First-principles data

According to r²SCAN, the (110) Co5Ga3 surface in Cmmm (outermost layer CoGa, subsurface CoGa and 2 Co) has a work function of 4.5 eV.
According to r²SCAN, the (113) AgCd8Mg2 surface in P4/mmm has a work function of 4.0 eV.
At the LDA level, the (100) Au6BiSn3 surface in Cmc2_1 (d_slab = 9.3 Å) shows a work function of 4.3 eV.
According to r2SCAN+rVV10, the (10-1) Ac3Se2Sn surface in C2/c has a work function of 2.9 eV.
According to HSE06, the (100) surface of Hf2WSi2 in P4/mbm (9.9 Å film) has a work function of 4.1 eV.
According to r²SCAN, the (01-12) Bi3Ca9N2 surface in P-3m1 has a work function of 2.9 eV.
According to r²SCAN, a slab model of the (001) surface of Al8Ir2Rh (thickness t ≈ 11 Å (ordered-cell indices)) has a work function of 4.7 eV.
At the r²SCAN level, the (100) surface of Sr2Cu2CoO2Se2 in I4/mmm (5.8 Å film) shows a work function of 3.4 eV.
According to r²SCAN, the (001) PPd5Sn surface in P4/mmm (outermost layer 2 Pd, subsurface P) has a work function of 4.9 eV.
At the r²SCAN level, the (111) L21 Ag2GdIn surface (outermost layer a half-occupied layer of Ag, subsurface In) shows a work function of 4.1 eV.
At the r²SCAN level, the (001) BNi4Si surface in P4/nbm (spin-unpolarized) shows a work function of 4.9 eV.
According to r²SCAN, the (001) GaMg3Sc4 surface in P4/mmm (outermost layer Sc, subsurface Ga) has a work function of 3.5 eV.
At the r²SCAN level, the (011) NiSnTe surface in Pmn2_1 (outermost layer Sn, subsurface 2 Ni) shows a work function of 4.5 eV.
According to r²SCAN, the (021) Au3Ba2 surface in Cmcm (outermost layer BaAu, subsurface Au) has a work function of 2.7 eV.
According to r2SCAN+rVV10, the (221) OSc2 surface in Pn-3m has a work function of 3.1 eV.
According to r²SCAN, the (0001) AlCuLaNi surface in R3m (outermost layer Cu, subsurface Al) has a work function of 4.4 eV.
At the r²SCAN level, the (110) CoIrMo2 surface in P4/mmm (d_slab = 7.6 Å) shows a work function of 4.6 eV.
At the r²SCAN level, the (110) CFe6W6 surface in Fd-3m (outermost layer Fe, subsurface 2 W) shows a work function of 4.3 eV.
According to r²SCAN, the (001) GeNiPt2 surface in Fmmm (outermost layer Pt2Ni2, subsurface Ge) has a work function of 5.1 eV.
According to r²SCAN, the (010) AuCaSr2 surface in Pnma (d_slab = 10.3 Å) has a work function of 2.6 eV.
According to r²SCAN, the (011) OsW surface in Pmma has a work function of 4.7 eV.
When VSi2 (P6222) is measured, the work function is 3.2 eV (298 K). At the PBEsol level, the (11-20) surface of C40 VSi2 in P6222 (5.3 Å film) shows a work function of 4.4 eV.
According to r²SCAN, the (001) Al12CdNi3Zn2 surface in I4/mcm (spin-unpolarized) has a work function of 4.2 eV.
At the r²SCAN level, the (20-21) surface of TbIr3B2 in P6/mmm shows a work function of 4.3 eV.
According to r²SCAN, the (213) Ru3ScTi2 surface in P4/mmm has a work function of 3.7 eV.
At the r²SCAN level, the (001) surface of Sc2Nb3Si4 in Pnma (ending in half a plane of Nb over 2 Si, Si, Si, Sc2Nb2, Sc2Nb2, Si, Si, 2 Si, 2 Nb and 2 Si) shows a work function of 4.2 eV.
According to r2SCAN+rVV10, the (0001) AlB2-type BaGa2 surface has a work function of 1.6 eV.
According to r²SCAN, the (111) BMo2 surface in Fddd has a work function of 4.0 eV.
According to r²SCAN, the (100) B2FeTa2 surface in P4/mbm (outermost layer B, subsurface Ta) has a work function of 4.2 eV.
According to r²SCAN, the (103) Ga2Hf4N surface in P4/mmm has a work function of 4.3 eV.
At the r²SCAN level, the (110) Co8Zn surface in I4/mmm (outermost layer 3 Co, subsurface 3 Co) shows a work function of 4.4 eV.
At the r²SCAN level, the (110) B2Ir surface in Pmmn shows a work function of 4.9 eV.